Crystal, Space group, Functional, Result
Sc5CAs2, Pbam, r2SCAN, maximum ρλ over the transport axes 58.0 ×10⁻¹⁶ Ω m²
Co4Ir5, Immm, r2SCAN, maximum ρλ over the transport axes 15.4 ×10⁻¹⁶ Ω m²
Au5In2, C2/m, r2SCAN, maximum ρλ over the transport axes 15.2 ×10⁻¹⁶ Ω m²
Sr2CuGeSi2, Fmmm, r2SCAN, maximum ρλ over the transport axes 133 ×10⁻¹⁶ Ω m²
VNbP, P-62m, r2SCAN, maximum ρλ over the transport axes 48.7 ×10⁻¹⁶ Ω m²
AgTiSc, P4/nmm, r2SCAN, maximum ρλ over the transport axes 23.7 ×10⁻¹⁶ Ω m²
Os2Ti5, R-3m, r2SCAN, maximum ρλ over the transport axes 21.6 ×10⁻¹⁶ Ω m²
Cd2NaFr3F9, P-3m1, r2SCAN, maximum ρλ over the transport axes 336 ×10⁻¹⁶ Ω m²; current spin polarization -100 %
Sn2Ni2Ba2N, C2/m, r2SCAN, maximum ρλ over the transport axes 63.3 ×10⁻¹⁶ Ω m²
Zn2NiMg2, Ibam, r2SCAN, maximum ρλ over the transport axes 23.7 ×10⁻¹⁶ Ω m²
Rh3Ca2As, R-3m, r2SCAN, maximum ρλ over the transport axes 17.0 ×10⁻¹⁶ Ω m²
RhNi2La, R-3m, r2SCAN, maximum ρλ over the transport axes 22.9 ×10⁻¹⁶ Ω m²; current spin polarization 8 %
FeGeIrO6, P-31c, r2SCAN+U, maximum ρλ over the transport axes 382 ×10⁻¹⁶ Ω m²; current spin polarization 100 %
Al3ZnMg3Ge2, P-62m, r2SCAN, maximum ρλ over the transport axes 21.3 ×10⁻¹⁶ Ω m²
Ti4InS8, R-3m, r2SCAN, maximum ρλ over the transport axes 142 ×10⁻¹⁶ Ω m²
In21Pd10La4, C2/m, r2SCAN, maximum ρλ over the transport axes 62.2 ×10⁻¹⁶ Ω m²
Al4Ti2C5, R-3m, r2SCAN, maximum ρλ over the transport axes 289 ×10⁻¹⁶ Ω m²
Pd2TbSi2, I4/mmm, r2SCAN, maximum ρλ over the transport axes 14.6 ×10⁻¹⁶ Ω m²
FeMnCr, P-3m1, r2SCAN, maximum ρλ over the transport axes 16.6 ×10⁻¹⁶ Ω m²
Zn2Pt2Ti, Cmmm, r2SCAN, maximum ρλ over the transport axes 27.6 ×10⁻¹⁶ Ω m²
Rh6ScSb4, P-6m2, r2SCAN, maximum ρλ over the transport axes 28.5 ×10⁻¹⁶ Ω m²
CoNi3Pt, P21/m, r2SCAN, maximum ρλ over the transport axes 10.3 ×10⁻¹⁶ Ω m²; current spin polarization 60 %
Ba2Au3Al, Pmm2, r2SCAN, maximum ρλ over the transport axes 22.1 ×10⁻¹⁶ Ω m²
Au2SrGe2, P4/nmm, r2SCAN, maximum ρλ over the transport axes 25.1 ×10⁻¹⁶ Ω m²
Ga2Au6Cu, C2/m, r2SCAN, maximum ρλ over the transport axes 11.7 ×10⁻¹⁶ Ω m²
Y3Si2, P4/mbm, r2SCAN, maximum ρλ over the transport axes 37.4 ×10⁻¹⁶ Ω m²; current spin polarization 34 %
AlCu5, Amm2, r2SCAN, maximum ρλ over the transport axes 13.0 ×10⁻¹⁶ Ω m²
Ir4Rh5W, P1, r2SCAN, maximum ρλ over the transport axes 9.97 ×10⁻¹⁶ Ω m²
Sn3Ti5S, P6_3/mcm, r2SCAN, maximum ρλ over the transport axes 31.3 ×10⁻¹⁶ Ω m²
L10 manganese aluminum, -, r2SCAN, maximum ρλ over the transport axes 22.2 ×10⁻¹⁶ Ω m²
SbAs3, R3m, r2SCAN+rVV10, maximum ρλ over the transport axes 75.2 ×10⁻¹⁶ Ω m²
La2PdCuAs2O2, P-4m2, r2SCAN, maximum ρλ over the transport axes 389 ×10⁻¹⁶ Ω m²